Simulation summary

## tetragonal NdAsO4 (space group I41/a)
r2SCAN meta-GGA results
one-dimensional rms displacement of Nd atoms at 0 K: 0.031 Å
one-dimensional rms displacement of As atoms at 0 K: 0.033 Å
one-dimensional rms displacement of O atoms at 0 K: 0.056 Å

## Sr2AgBiO6 (space group P21/c)
r2SCAN meta-GGA results
cV(298 K): 0.349 J/(g K)

## Sr4CrRuO8 (space group Cmmm)
r2SCAN+U results
net magnetization: 0.00 μ_B/atom

## CaNi4O6 (space group Cmcm)
r2SCAN meta-GGA results
calculated density: 5.76 g/cm³
energy above the convex hull of competing phases: 44 meV per atom
cohesive energy: 4.92 eV atom⁻¹
density of states at the Fermi level: 0.27 per eV per atom

## trigonal CoAu3Sn4 (space group P-3m1)
OFR2 results
remark: doubtful: it includes the strain energy of another functional's geometry
E_f: -0.14 eV atom⁻¹

## monoclinic Na2InNpSe4 (space group P2/m)
r2SCAN+rVV10 results
density of states at the Fermi energy including spin-orbit interaction: 0.15 per eV per atom

## rhombohedral CdInAsS (space group R3m)
r2SCAN+rVV10 results
E_f: -0.55 eV atom⁻¹

## orthorhombic HfO2 (space group Pca21), Hf_i
r2SCAN with HSE06 band edges results
remark: further charges may be stable
zero-phonon line for hole capture in charge state +3: 3.58 eV
average vibrational quantum for hole capture by a center of charge +3: 65 meV

## (113) monoclinic Cu2Te3 surface (space group C2/m)
r2SCAN meta-GGA results
remark: perhaps lowered by a distortion
γ_surf: 0.17 J/m2

## AgSnF6 (space group P-1), -1.5% biaxial strain in the (001) plane
OFR2 results
theoretical band-gap energy: 0.00 eV

## tetragonal ZrNi2Pd (space group P4/mmm)
r2SCAN meta-GGA results
dip position in the reflection spectrum: 480 nm
reflectance at the dip: 60 %

## YPS4 in bilayer form
r2SCAN+rVV10 results
remark: this method failed a lab check: work of separation
work of separation: 0.219 J/m2